Computed values

Q: What does optPBE-vdW give for Pt4Ni3Sn [I4/mmm] (no spin) (remark: doubtful: it includes the strain energy of another functional's geometry)?
A: The E − E(FM start) is 20.36 meV per Ni atom.